Calculated properties

Formula; Symmetry; Case; Theory; Remark; Result
MoNi₅; P6̄2m; -; EAM (force field); -; bulk modulus 151 GPa
La2MgMoO6; P-1; -; r2SCAN+U; -; "shear modulus 65.4 GPa; Young's modulus 172 GPa; Poisson ratio 0.31; density 6.47 g/cm³; hydrostatic bulk modulus 149 GPa; universal anisotropy index 0.57"
GaN with an amorphous Si₀.₈In₀.₂O₁.₁₆N₀.₅ overlayer; -; -; r2SCAN with hybrid band edges; a learned potential made the glass; hole barrier 0.588 eV
MgCo2V2O8; Pm; -; r2SCAN+U; -; theoretical band gap 2.72 eV
RbKCl₂; R3̄m; -; r2SCAN+rVV10; -; "electrons per atom (filled shells, Rb 4p) 6.0; band centre from the valence band top (filled shells, Rb 4p) -8.18 eV; electrons per atom (filled shells, K 3p) 6.0; band centre from the valence band top (filled shells, K 3p) -10.79 eV; electrons per atom (filled shells, Cl 3p) 5.8; band centre from the valence band top (filled shells, Cl 3p) -0.38 eV"
Ga₂Al₃P₅; Imm2; -; r2SCAN meta-GGA; -; "shear modulus (Hill average) 54.41 GPa; Young's modulus (Hill average) 135.8 GPa; Poisson's ratio (Hill average) 0.248; Vickers hardness (empirical estimate) 8.215 GPa; longitudinal speed of sound in a polycrystal 7.290 km/s"
AlGe2Sb; I-42d; -; HSE06 hybrid DFT; -; theoretical band gap 0.79 eV
Ba₅Sr₂; -; (112̄0) slab, about 10 Å thick ({110} on the underlying cubic axes), with K for the outermost Ba; HSE06 hybrid DFT; -; theoretical band gap 0.00 eV
SrCaGa₄O₈; Imm2; holes; HSE06 with spin–orbit coupling; -; "Seebeck coefficient at 900 K (doping 1e+18 per cm³) 844 μV/K; Seebeck coefficient at 900 K (doping 1e+19 per cm³) 646 μV/K; Seebeck coefficient at 900 K (doping 1e+20 per cm³) 448 μV/K; Seebeck coefficient at 900 K (doping 1e+21 per cm³) 253 μV/K"
Cu₂HgSiTe₃S; Cm; V_Hg defect; r2SCAN+rVV10 with HSE06 band edges; -; "transition level above valence band (0/-1) 0.02 eV; transition level below conduction band (0/-1) 0.77 eV; transition level above valence band (-1/-2) 0.09 eV; transition level below conduction band (-1/-2) 0.70 eV"
ScNiGe₂; Immm; -; r2SCAN meta-GGA; -; formation energy -0.62 eV/atom
CsCuFe₂Cl₈; C2/m; -; r2SCAN+U+rVV10; -; formation energy -1.18 eV/atom
LiCmSe₂; I4₁/amd; -; r2SCAN meta-GGA; -; "electron mass (in the ab plane) 1.2 m_e; electron mass (along c) 0.63 m_e"
Na₃NiCr₃S₈; R3̄m; -; r2SCAN meta-GGA; -; net magnetic moment 0.00 μB/atom
K₂CaPbBr₆; Fm3̄m; -; r2SCAN meta-GGA; -; volume 39.0 Å³/atom
PbC₄NH₅S₂; P1̄; -; r2SCAN meta-GGA; -; "electron mass (at 27° from a) 0.56 m_e; electron mass (at 17° from [1−11]) 3.4 m_e; electron mass (at 14° from [1−1−1]) 6.4 m_e"
AlGa₃N₄(010) [wurtzite (11-20)]/TiP₂S₆(100); -; -; r2SCAN+rVV10; -; "work of separation 0.52 J/m²; shortest distance across 1.67 Å; interface dipole -0.20 eV"
Mg4Ir2Au; I4/mmm; -; r2SCAN meta-GGA; -; "mean Bader basin volume (Mg) 5.9 Å³; mean Bader basin volume (Ir) 34.3 Å³; mean Bader basin volume (Au) 30.2 Å³"
HfCrAl; Imma; -; r2SCAN meta-GGA; -; "quadrupole coupling size (Cr) 6.02 MHz; highest NQR line (Cr) 3.01 MHz; field gradient Vzz (Al) 1.74 ×10²¹ V/m²; field gradient's asymmetry (Al) 0.42; quadrupole coupling size (Al) 6.17 MHz; highest NQR line (Al) 1.79 MHz"
antiperovskite Fe₃SnC; -; -; r2SCAN meta-GGA; -; "electrons per atom (filled shells, C 2p) 3.6; band centre from the Fermi level (filled shells, C 2p) -5.48 eV"
CuAuGa₄; P4/mmm; -; r2SCAN meta-GGA; -; "permittivity at 633 nm (ε1) -8.4; permittivity at 633 nm (ε2) 26"
AgAuSe₄; P2₁/m; -; r2SCAN+rVV10; -; "bulk over shear modulus 2.09; longitudinal sound speed 2.92 km/s; transverse sound speed 1.58 km/s; mean sound speed 1.76 km/s; Debye temperature 183 K; minimum lattice thermal conductivity 0.41 W/(m K)"
CsLu₂F₇; Cmmm; -; DFT (PBEsol); -; "mean electronic relative permittivity 2.374; long-wavelength refractive index (mean over directions) 1.541"
InBi₄Se₇; P3̄m1; neutral Inᵢ defect, 36-atom cell; HSE12s; -; density of states within about 0.4 eV of the Fermi level 0.238 states/eV per atom